formula & symmetry & theory & volume per atom [Å^3/atom] \\
\hline
Zr5SbAs2 & I4/mcm & r²SCAN & 20.4 \\
CsNaLiSb & P2_1/m & r²SCAN+rVV10 & 34.2 \\